Simulation summary

Task: estimate the hybrid DFT (HSE06) result for HfTi2N3 in P2_1/m, monoclinic.
Answer: volume of the conventional unit cell 121.5 Å³, number of atoms in the cell 12 and volume per atom 10.13 Å³

Q: What does DFT (PBEsol) give for Ti3NbFe2 in P4/mmm, tetragonal?
A: The cell volume V is 83.67 Å³ and the number of formula units Z is 1.

Task: estimate the hybrid DFT (HSE06) result for Sr3PbS4 in Pmmm, orthorhombic.
Answer: conventional cell volume 217.9 Å³, number of formula units Z 1 and volume per atom 27.24 Å³

Q: What does DFT (r2SCAN) give for Ni2IrZn in Cm, monoclinic?
A: The volume of the conventional unit cell is 97.04 Å³ and the number of atoms in the cell is 8.

Q: What does DFT (r2SCAN) give for CaCoP in C2/m, monoclinic?
A: The unit cell volume is 219.7 Å³ and the number of atoms in the cell is 12.

Q: What does revPBE give for Sr2ZrSnO6 in P4/mmm, tetragonal?
A: The cell volume V (10 atoms) is 146.2 Å³.

Q: What does MACE-MPA-0 (machine-learned potential) give for GeNi6Ga in P4/mmm, tetragonal?
A: The cell volume V is 91.65 Å³, the number of formula units Z is 1 and the volume per atom is 11.46 Å³.

Task: estimate the DFT (r2SCAN) result for NaTi2Cl6 in P-31m, trigonal.
Answer: unit-cell volume 212.0 Å³ and number of formula units Z 1